{"compound": "Ga₄PSb₃", "space_group": "#215", "method": "PET-OMat-S (machine-learned potential)", "volume of the unit cell [Å³]": 220.6, "number of formula units Z": 1, "volume per atom [Å³]": 27.58}
{"compound": "CsClI₆", "space_group": "#166", "method": "r²SCAN", "volume of the unit cell (hexagonal axes, 24 atoms) [Å³]": 1152}
{"compound": "CuNiSnO₄", "space_group": "#74", "method": "r2SCAN+U", "volume of the unit cell [Å³]": 318.4, "number of formula units Z": 4, "volume per atom [Å³]": 11.37}
{"compound": "Heusler MnCo₂Si", "method": "PBEsol", "volume of the unit cell (16 atoms) [Å³]": 171.9}